Computed values

Task: estimate the DFT-r2SCAN result for Ca3NiPt2Cd3 [P-62m].
Answer: unit cell volume 191.7 Å³ and number of formula units Z 1

Q: What does DFT-r2SCAN give for Pd₅GeTe₂ [I4/mmm, no. 139]?
A: The unit cell volume is 314.7 Å³ and the number of atoms in the cell is 16.

Task: estimate the DFT-r2SCAN result for Hf₅ZrN₆ [C2/m, no. 12].
Answer: unit cell volume 280.1 Å³ and number of formula units Z 2

Q: What does AM05 give for wurtzite GaP?
A: The unit cell volume is 81.75 Å³ and the number of atoms in the cell is 4.

Q: What does GFN1-xTB (tight binding) give for ordered Si₀.₅Ge₀.₅ [R3m, no. 160]?
A: The unit cell volume (hexagonal axes) is 554.5 Å³ and the number of atoms in the cell is 24.

Task: estimate the DFT-r2SCAN result for Ca₃Pd₄Ge₄ [I4̄3m, no. 217].
Answer: unit cell volume 455.4 Å³ and number of formula units Z 2

Task: estimate the DFT-PBEsol result for LiCa₂AgCl₆ [R3, no. 146].
Answer: unit cell volume (hexagonal axes) 710.0 Å³ and number of formula units Z 3

Task: estimate the PET-OMat-S (machine-learned potential) result for ordered Zn₀.₅Hg₀.₅S₀.₂₅Se₀.₂₅Te₀.₅ [Pmm2, no. 25].
Answer: unit cell volume 232.1 Å³ and number of atoms in the cell 8

Task: estimate the vdW-DF3-opt2 result for ZnAu₂Ga [P6₃/mmc, no. 194].
Answer: conventional cell volume (Z = 2) 140.6 Å³ and volume per atom 17.58 Å³

Q: What does DFT-PBEsol give for Sr₂In₂Sn₃ [C2/m, no. 12]?
A: The unit cell volume is 410.0 Å³ and the number of atoms in the cell is 14.

Q: What does optB88-vdW give for Tl₂Ni₃Se₄ [Fmmm, no. 69]?
A: The cell volume is 830.8 Å³ and the number of formula units Z is 4.

Task: estimate the r²SCAN+rVV10 result for InTaS₂ [P6̄m2, no. 187].
Answer: unit-cell volume (Z = 1) 79.68 Å³

Q: What does DFT-HSE06 give for Cs₂RbK₂LiBi₂ [R3m, no. 160]?
A: The unit cell volume (hexagonal axes) is 1053 Å³ and the number of formula units Z is 3.

Task: estimate the DFT-r2SCAN result for CaGa₂ [P6₃/mmc, no. 194].
Answer: conventional cell volume 125.9 Å³, number of atoms in the cell 6 and volume per atom 20.99 Å³

Q: What does MACE-MPA-0 (machine-learned potential) give for ordered W₀.₅Mo₀.₅ [Cmmm, no. 65]?
A: The volume of the conventional unit cell is 190.1 Å³, the number of atoms in the cell is 12 and the volume per atom is 15.84 Å³.

Task: estimate the DFT-r2SCAN result for InGa4P3Bi2 [R3m].
Answer: unit cell volume (hexagonal axes, Z = 3) 773.4 Å³

Q: What does PBEsol+U give for MgTiO₃ [R3m, no. 160]?
A: The conventional cell volume (hexagonal axes) is 175.1 Å³, the number of atoms in the cell is 15 and the volume per atom is 11.67 Å³.

Task: estimate the PW91 result for Li₃Cd [Fm3̄m, no. 225].
Answer: unit cell volume 294.1 Å³, number of formula units Z 4 and volume per atom 18.38 Å³

Task: estimate the DFT-PBEsol result for Sc₃TaO [Pm3̄m, no. 221].
Answer: unit cell volume (Z = 1) 83.47 Å³

Q: What does r²SCAN0 give for YAH (YAlO₃)?
A: The unit-cell volume (Z = 2) is 115.8 Å³ and the volume per atom is 11.58 Å³.

Task: estimate the DFT-r2SCAN result for K2Ca2CuO2(CO3)2 [Cmce].
Answer: unit cell volume 744.6 Å³ and number of atoms in the cell 60

Q: What does r²SCAN+D4+SOC give for MgSiF₆ [R3̄, no. 148]?
A: The volume of the unit cell (hexagonal axes) is 263.0 Å³ and the number of formula units Z is 3.

Task: estimate the DFT-r2SCAN result for Y3Mg3IrCuGa [P-6].
Answer: unit cell volume (Z = 1) 194.3 Å³

Task: estimate the DFT-r2SCAN result for AlCr₂Se₄ [Fd3̄m, no. 227].
Answer: volume of the conventional unit cell 1196 Å³ and number of atoms in the cell 56

Task: estimate the DFT-r2SCAN result for Na₂LiAsSe₄ [I4̄, no. 82].
Answer: volume of the unit cell 412.2 Å³ and number of formula units Z 2

Task: estimate the r²SCAN+U result for Cs₄PuBr₆ [Cmce, no. 64].
Answer: unit cell volume (Z = 4) 1932 Å³ and volume per atom 43.90 Å³

Task: estimate the PET-OMat-S (machine-learned potential) result for B₂NP [R3m, no. 160].
Answer: conventional cell volume (hexagonal axes) 105.6 Å³, number of atoms in the cell 12 and volume per atom 8.797 Å³

Q: What does r²SCAN+rVV10 give for In2GeTe4 [I-4]?
A: The unit cell volume (Z = 2) is 506.0 Å³ and the volume per atom is 36.14 Å³.

Task: estimate the r²SCAN+U result for 2H-BaMnO₃ [P6₃/mmc, no. 194].
Answer: volume of the conventional unit cell (Z = 2) 137.0 Å³ and volume per atom 13.70 Å³

Task: estimate the DFT-PBE result for Pt₃Cu [Pmmm, no. 47].
Answer: unit cell volume 59.22 Å³, number of formula units Z 1 and volume per atom 14.80 Å³

Task: estimate the GFN1-xTB (tight binding) result for PtPb3SeTe3 [R3m] (remark: doubtful: it relaxed to a cell whose proportions differ from the given one's by over 8%).
Answer: unit cell volume (hexagonal axes) 631.2 Å³ and number of formula units Z 3

Task: estimate the vdW-DF2 result for sperrylite (PtAs₂).
Answer: unit cell volume (Z = 4) 249.4 Å³